Simulation summary

crystal & symmetry & theory & result \\
\hline
Ba$_{2}$LuAg$_{5}$S$_{6}$ & No. 12 & r2SCAN meta-GGA & hole mass (along b) 0.60 m_e; hole mass (at 22° from c) 1.2 m_e; hole mass (at 14° from [101]) 2.6 m_e \\
Ca3AlAs3 & Pnma & r2SCAN meta-GGA & hole mass (along b) 0.40 m_e; hole mass (along c) 0.82 m_e; hole mass (along a) 1.3 m_e \\
C$_{9}$H$_{10}$N$_{2}$O$_{4}$S & No. 4 & r2SCAN+rVV10 & hole mass (along b) 1.1 m_e; hole mass (along a) 7.9 m_e \\
perovskite CuSeO3 & Pnma & r2SCAN meta-GGA & hole mass (along b) 1.8 m_e; hole mass (along a) 3.2 m_e; hole mass (along c) 5.3 m_e \\